DFT results

At the PBEsol+DMFT level, CoNiInSb in Pmma (-1.5% isotropic strain within the (100) plane) shows a Sommerfeld coefficient of 14.496 mJ/(mol K²). According to r2SCAN, harmonic, at constant volume, MnGaAl$_{2}$ in I4/mmm has a molar heat capacity at constant volume at 298 K (harmonic, r²SCAN) of 90.8 J/(mol K). At the r²SCAN level, Pt$_{7}$Ge$_{2}$Sb in I4/mmm shows an energy above the ground-state hull of 36 meV per atom, a cohesion energy of 5.33 eV/atom, a DOS(E$_{F}$) of 0.29 per eV per atom, an unenhanced Sommerfeld coefficient γ of 6.7 mJ/(mol K²), a ρ of 16.33 g/cm³ and a ΔE$_{f}$ with SOC of -0.278 eV/atom. At the r²SCAN level, HoCoSi$_{2}$ in Cmcm shows an energy above the ground-state hull of 0.0 meV per atom, a DOS(E$_{F}$) of 0.44 per eV per atom, an unenhanced Sommerfeld coefficient γ of 4.12 mJ/(mol K²) and a ρ of 7.33 g/cm³. According to r²SCAN, Ca2Pd5Si3 in Ibam has an energy above the ground-state hull of 58 meV per atom, a cohesion energy of 4.64 eV/atom, a DOS(E$_{F}$) of 0.38 per eV per atom, an unenhanced Sommerfeld coefficient γ of 8.9 mJ/(mol K²) and a ρ of 6.42 g/cm³. According to r²SCAN, Y$_{3}$Fe$_{4}$Si$_{4}$ in I$\bar{4}$3m has an energy above the ground-state hull of 118 meV per atom, a cohesion energy of 4.99 eV/atom, a DOS(E$_{F}$) of 0.70 per eV per atom, an unenhanced Sommerfeld coefficient γ of 18.0 mJ/(mol K²) and a ρ of 5.33 g/cm³. According to PBEsol+DMFT, Rh$_{2}$PtAl$_{3}$ in P4/mmm has a Sommerfeld coefficient of 7.764 mJ/(mol K²). According to r2SCAN+rVV10, Sr$_{4}$SeS$_{3}$ in C2/m has a vibrational contribution to the entropy at 50 K of 27.2 J/(mol K), a vibrational contribution to the entropy at 100 K of 96.0 J/(mol K), a vibrational contribution to the entropy at 200 K of 207.2 J/(mol K), a vibrational contribution to the entropy at 298 K of 280.8 J/(mol K), a vibrational contribution to the entropy at 600 K of 416.8 J/(mol K) and a vibrational contribution to the entropy at 1000 K of 518.4 J/(mol K). According to r²SCAN, Ba$_{2}$Pd$_{6}$Bi in C2/m has an energy above the ground-state hull of 65 meV per atom, a cohesion energy of 3.92 eV/atom, a DOS(E$_{F}$) of 0.59 per eV per atom, an unenhanced Sommerfeld coefficient γ of 12.42 mJ/(mol K²), a ρ of 9.40 g/cm³ and a ΔE$_{f}$ with SOC of -0.470 eV/atom. According to PBEsol+DMFT, Mg$_{2}$Ti$_{2}$Zr in I4/mmm has a Sommerfeld coefficient of 12.850 mJ/(mol K²). At the r²SCAN level, YNi$_{3}$Si$_{3}$ in I4/mmm shows an energy above the ground-state hull of 3 meV per atom, a cohesion energy of 5.34 eV/atom, a DOS(E$_{F}$) of 0.36 per eV per atom, an unenhanced Sommerfeld coefficient γ of 5.95 mJ/(mol K²) and a ρ of 6.11 g/cm³. According to r2SCAN+U, Co2O(PO4) in C2/c has a heat capacity at constant volume (50 K) of 16.0 J/(mol K), a heat capacity at constant volume (100 K) of 53.6 J/(mol K), a heat capacity at constant volume (200 K) of 108.0 J/(mol K), a heat capacity at constant volume (298 K) of 138.4 J/(mol K), a heat capacity at constant volume (600 K) of 176.8 J/(mol K) and a heat capacity at constant volume (1000 K) of 190.4 J/(mol K). According to r²SCAN, Hf$_{4}$AuZn in P4/mmm has an energy above the ground-state hull of 0.0 meV per atom, a cohesion energy of 5.39 eV/atom, a DOS(E$_{F}$) of 0.55 per eV per atom, an unenhanced Sommerfeld coefficient γ of 7.68 mJ/(mol K²), a ρ of 13.59 g/cm³ and a ΔE$_{f}$ with SOC of -0.345 eV/atom. According to PBEsol+DMFT, the HfNbMnCo (110) surface in F$\bar{4}$3m (4.3 Å slab) has a Sommerfeld coefficient of 46.12 mJ/(mol K²). At the r²SCAN level, Y$_{4}$Ge$_{2}$C in Cmce shows an energy above the ground-state hull of 31 meV per atom, a cohesion energy of 5.36 eV/atom, a DOS(E$_{F}$) of 0.05 per eV per atom, an unenhanced Sommerfeld coefficient γ of 0.91 mJ/(mol K²) and a ρ of 5.09 g/cm³. At the PBEsol+DMFT level, IrRhZnIn in P$\bar{4}$3m (remark: doubtful: the k-mesh, or the interpolation on it, may be too coarse) shows a Sommerfeld coefficient of 3.748 mJ/(mol K²).